Computed values

Formula & Symmetry & Functional & Remark & Result \\
\hline
Na$_2$Al$_2$Sb$_2$O$_7$ & P-3m1 & r2SCAN+rVV10 & - & cell volume 201.4 Å³; number of formula units Z 1 \\
Zr$_2$H$_3$ & Ia-3d & DFT (PBEsol) & - & volume of the conventional unit cell 403.6 Å³; number of atoms in the cell 40 \\
Pt$_2$Te & P6$_3$/mmc & SOGGA & - & conventional cell volume 113.4 Å³; number of atoms in the cell 6; volume per atom 18.90 Å³ \\
V$_2$W & I4/mmm & HSE06 hybrid DFT & - & unit cell volume 83.52 Å³; number of atoms in the cell 6; volume per atom 13.92 Å³ \\
Rb2SnAs2 & Ibam & optB88-vdW & - & unit cell volume (Z = 4) 748.2 Å³ \\
MoCrSi$_2$S$_2$ & P2/m & DFT (PBEsol) & not the ground state & cell volume V 97.34 Å³; number of atoms in the cell 6 \\
ZrTi$_2$Pd$_4$As$_4$ & Pm & r2SCAN meta-GGA & - & conventional cell volume (11 atoms) 189.2 Å³ \\
Sc$_2$Cu$_4$Zn$_3$ & C2/m & r2SCAN meta-GGA & - & unit cell volume 260.6 Å³; number of formula units Z 2 \\
TlNCl & Immm & r2SCAN+rVV10 & - & unit cell volume (12 atoms) 337.6 Å³ \\
CaPbO3 & C2/m & r2SCAN meta-GGA & - & unit-cell volume (Z = 4) 313.6 Å³; volume per atom 15.68 Å³ \\
LiAlSe2 (lithium aluminum selenide) & I-42d & DFT (PBEsol) & - & unit cell volume (16 atoms) 366.9 Å³ \\
K$_4$ZnAs$_2$ & R-3m & r2SCAN meta-GGA & - & volume of the conventional unit cell (hexagonal axes) 765.0 Å³; number of formula units Z 3 \\
FePd$_5$Au$_6$ & Immm & r2SCAN meta-GGA & - & unit cell volume (Z = 2) 384.5 Å³ \\
magnesium silicon phosphide (MgSiP$_2$) & Pna2$_1$ & PET-MAD-S 1.6 (machine-learned potential) & - & cell volume V (16 atoms) 337.3 Å³ \\
Li$_5$V$_3$O$_8$ & P2$_1$2$_1$2$_1$ & r2SCAN+U & - & cell volume V 551.0 Å³; number of atoms in the cell 64 \\
LaScO3 & P-6m2 & SOGGA & - & unit cell volume (Z = 1) 90.95 Å³ \\
ScSnTe3 & P21/m & r2SCAN+rVV10 & - & conventional cell volume (Z = 2) 314.7 Å³; volume per atom 31.47 Å³ \\
lithium ethanethiolate (C$_2$H$_5$LiS) & P2$_1$/c & r2SCAN+rVV10 & - & cell volume (36 atoms) 382.7 Å³; volume per atom 10.63 Å³ \\
CsErZnSe$_3$ & Cmcm & revPBE & - & volume of the unit cell 776.9 Å³; number of atoms in the cell 24 \\
BTe & R3m & SCAN+rVV10 & - & unit-cell volume (hexagonal axes, Z = 6) 251.2 Å³ \\
Mn$_2$Zn$_5$ & C2/c & r2SCAN meta-GGA & - & unit-cell volume (28 atoms) 395.9 Å³ \\
YPb2NbO6 & C2/m & DFT (PBEsol) & - & unit cell volume (20 atoms) 283.3 Å³; volume per atom 14.17 Å³ \\
Ta6V7 & R-3m & r2SCAN meta-GGA & - & cell volume (hexagonal axes) 607.6 Å³; number of formula units Z 3; volume per atom 15.58 Å³ \\
Ca$_4$CrRe$_2$O$_{12}$ & R-3m & PBE+U & - & volume of the unit cell (hexagonal axes) 685.1 Å³; number of formula units Z 3 \\
C$_{14}$H$_{10}$P$_2$ & P2$_1$/c & r2SCAN+D3(BJ) & - & unit cell volume 573.7 Å³; number of atoms in the cell 52 \\
HgZn$_3$S$_3$Se & P3m1 & AM05 & - & cell volume V 172.4 Å³; number of formula units Z 1; volume per atom 21.55 Å³ \\
ZrTi$_2$Pt$_4$Si$_4$ & Imm2 & HSE06 hybrid DFT & - & volume of the conventional unit cell 340.1 Å³; number of formula units Z 2 \\
Al$_2$GaP$_3$ & Cc & GFN1-xTB (tight binding) & - & cell volume V (Z = 4) 522.1 Å³ \\
TaVSe$_5$ & I4mm & DFT (PBE) & - & cell volume 529.3 Å³; number of atoms in the cell 14; volume per atom 37.81 Å³ \\
Ti$_4$CuZn & P4/mmm & OFR2 & - & cell volume 92.35 Å³; number of formula units Z 1; volume per atom 15.39 Å³ \\
Ba$_3$CuU$_2$S$_9$ & Cm & r2SCAN+rVV10 & - & unit cell volume (30 atoms) 759.9 Å³; volume per atom 25.33 Å³ \\
Y$_3$Mg$_2$Pd$_3$ & P6$_3$/mcm & r2SCAN meta-GGA & - & unit-cell volume (16 atoms) 348.6 Å³ \\